DFT results

According to a learned potential, harmonic, on a structure that the potential relaxed and DFT didn't, rhombohedral Li2CaSn2Te4 (space group R-3m) (element: Sn) has a wavenumber of the lowest-lying q = 0 optical phonon computed with an ML potential (negative for an unstable mode) of 36 cm-1, a ML-potential frequency of the top Gamma-point phonon excluding the LO shift of 307 cm-1, a phonon ω_min over cell-doubling q (ML potential, < 0 if imaginary) of 21 cm-1, a largest imaginary phonon frequency from a machine-learning potential (given as negative, 0 if none) of 0 cm-1, an upper limit of the phonon spectrum predicted by an ML potential of 334 cm-1 and a MLIP-predicted mean phonon wavenumber of 135 cm-1. According to PET-OMat, harmonic, on a structure that the potential relaxed and DFT didn't, monoclinic FeCoRhSbAs4 (space group Cc) has a wavenumber of the lowest-lying q = 0 optical phonon computed with an ML potential (negative for an unstable mode) of -70 cm-1, a ML-potential frequency of the top Gamma-point phonon excluding the LO shift of 302 cm-1, a phonon ω_min over cell-doubling q (ML potential, < 0 if imaginary) of -70 cm-1, a largest imaginary phonon frequency from a machine-learning potential (given as negative, 0 if none) of -70 cm-1 and an upper limit of the phonon spectrum predicted by an ML potential of 302 cm-1.